Computed values

According to LDA, L12 AgCu3 (space group Pm-3m) has a bulk modulus of 173 GPa. At the r2SCAN+U level, Sr2CoO2Cl2 (space group I4/mmm) shows a bulk modulus of 65 GPa. According to SevenNet-l3i5 (machine-learned potential), monoclinic PbBiO<sub>2</sub>F (space group #11) has a bulk modulus of 48 GPa. According to r²SCAN, tetragonal Co<sub>2</sub>ZrO<sub>4</sub> (space group #88) has a bulk modulus of 200 GPa. According to GGA-PBEsol, CoMoN2 (space group P63/mmc) has a bulk modulus of 290 GPa. According to r²SCAN, monoclinic Mg<sub>2</sub>PtSi<sub>2</sub> (space group #12) has a bulk modulus of 104 GPa. According to r²SCAN, tetragonal La<sub>2</sub>FeCuN (space group #123) has a bulk modulus of 88 GPa. According to r²SCAN, LaTiSi (space group P4/nmm) has a bulk modulus of 63 GPa. According to r²SCAN, TiRe3 (space group Immm) has a bulk modulus of 315 GPa. According to r²SCAN, Hf2NbAl (space group P4/mmm) has a bulk modulus of 121 GPa. At the PET-OMat-S (machine-learned potential) level, cubic InNiSn (space group #216) shows a bulk modulus of 78 GPa. At the PBE, Reuss's bound, as under hydrostatic pressure level, monoclinic V<sub>6</sub>O<sub>13</sub> (hexavanadium tridecaoxide) (space group #12) shows a bulk modulus of 153 GPa. According to HSE, tetragonal MgY<sub>2</sub>Rh (space group #123) has a bulk modulus of 61 GPa. According to r²SCAN, trigonal MgCu<sub>2</sub>P<sub>2</sub> (space group #164) has a bulk modulus of 94 GPa. At the r²SCAN level, CoRu (space group Pmma) shows a bulk modulus of 249 GPa. At the r²SCAN level, Na3IrO4 (space group Cmmm) shows a bulk modulus of 87 GPa. At the GGA-PBEsol level, hexagonal Y<sub>3</sub>Ir<sub>2</sub>RhZn<sub>3</sub> (space group #189) shows a bulk modulus of 122 GPa. At the MACE-MPA-0 (machine-learned potential) level, tetragonal Cu<sub>2</sub>STe (space group #122) shows a bulk modulus of 59 GPa. At the r2SCAN+rVV10 level, elpasolite cesium lithium yttrium chloride (space group #225) shows a bulk modulus of 26 GPa. At the r²SCAN level, hexagonal LaCo<sub>3</sub>SiB (space group #191) shows a bulk modulus of 174 GPa. At the GGA-PBEsol level, tetragonal NbW<sub>4</sub> (space group #87) shows a bulk modulus of 293 GPa. At the r2SCAN+U level, monoclinic GdNiO<sub>2</sub> (space group #12) shows a bulk modulus of 119 GPa. According to r2SCAN+rVV10, MgCd4S5 (space group R3m) has a bulk modulus of 62 GPa. According to r²SCAN, monoclinic K(H<sub>3</sub>PO<sub>4</sub>)(H<sub>2</sub>PO<sub>4</sub>) (space group #14) has a bulk modulus of 18 GPa. At the SevenNet-l3i5 (machine-learned potential) level, tetragonal Ta<sub>4</sub>C<sub>5</sub> (space group #87) shows a bulk modulus of 266 GPa. According to r²SCAN, tetragonal La<sub>4</sub>RhAu (space group #124) has a bulk modulus of 50 GPa. At the HSE level, rhombohedral Mg<sub>2</sub>YN (space group #166) shows a bulk modulus of 56 GPa. According to r²SCAN, tetragonal CaCu<sub>2</sub>BS<sub>4</sub> (space group #121) has a bulk modulus of 81 GPa. At the r2SCAN+rVV10 level, In2GaAs3 (space group I-4m2) shows a bulk modulus of 64 GPa. At the PET-MAD-S 1.6 (machine-learned potential) level, tetragonal CaYPt<sub>2</sub> (space group #123) shows a bulk modulus of 73 GPa. At the r²SCAN level, trigonal RuCoAg<sub>2</sub>Al<sub>6</sub> (space group #156) shows a bulk modulus of 128 GPa. According to GGA-PBEsol, monoclinic CuCdGaTe<sub>3</sub> (space group #8) has a bulk modulus of 50 GPa.